{"compound": "RbLi5As2", "space_group": "R-3m", "method": "r2SCAN meta-GGA", "formation energy from the elements [eV/atom]": -0.7}
{"compound": "(HF)2(NF3)", "space_group": "Cm", "method": "HSE06 hybrid DFT", "calculated direct band gap [eV]": 9.23}